First-principles data

Crystal  Space group  Functional  Result
AlTlO2  P63/mmc, No. 194  LAK  unit-cell volume 104.3 Å³; number of formula units Z 2
YCu4Zn  F-43m  DFT-r2SCAN  unit-cell volume 348.5 Å³; number of formula units Z 4
Pd5NaSi2  I4/mmm, No. 139  DFT-r2SCAN  unit-cell volume 237.6 Å³; number of atoms in the cell 16
Co2Fe2YGe2  Pnnm, No. 58  DFT-PBE  unit-cell volume 203.3 Å³; number of formula units Z 2
ordered In2Se0.5S2.5  Pmmn, No. 59  r²SCAN+rVV10  unit-cell volume 486.4 Å³; number of atoms in the cell 20
magnesium orthotellurate (Mg3TeO6)  R3, No. 146  DFT-r2SCAN  unit-cell volume (hexagonal axes, 30 atoms) 315.3 Å³
ordered Zr0.5Ti0.5N  C2, No. 5  DFT-PBEsol  unit-cell volume 340.0 Å³; number of atoms in the cell 32
Pd5La  P6/mmm, No. 191  DFT (LDA)  unit-cell volume 104.8 Å³; number of atoms in the cell 6
cadmium cyanamide (CdCN2)  R-3m, No. 166  DFT-HSE06  unit-cell volume (hexagonal axes, 12 atoms) 160.0 Å³; volume per atom 13.33 Å³
ε-tantalum mononitride  P-62m, No. 189  DFT-PBEsol  unit-cell volume (6 atoms) 67.27 Å³
BiLa3O6  P21/m, No. 11  DFT-r2SCAN  unit-cell volume (Z = 2) 328.4 Å³
AgCs4Sb2Cl12  P4/mmm, No. 123  HSEsol  unit-cell volume 571.1 Å³; number of formula units Z 1
rock-salt cesium fluoride  -  PET-MAD-S 1.6 (machine-learned potential)  unit-cell volume (Z = 4) 217.9 Å³
Si5C3  P-4m2, No. 115  GFN1-xTB (tight binding)  unit-cell volume (Z = 1) 114.4 Å³
Pb3TeO6  C2/m  vdW-DF-cx  unit-cell volume (Z = 2) 311.2 Å³; volume per atom 15.56 Å³
La4SiP2Se  P-1  PET-MAD-S 1.6 (machine-learned potential)  unit-cell volume (16 atoms) 455.9 Å³